First-principles data

1. Ba<sub>3</sub>Sb<sub>2</sub>S<sub>7</sub> (C2/c), Cl on the S site, 8f position, fractional coordinates 0.25, 0.1, 0.63, synthesis conditions most favouring the defect: r2SCAN+rVV10 with HSE06 band edges (remark: further charges may be stable) E<sub>form</sub> at the VBM (q = +1) -0.18 eV, E<sub>form</sub> at the VBM (q = 0) 1.28 eV, E<sub>form</sub> at the VBM (q = -1) 2.03 eV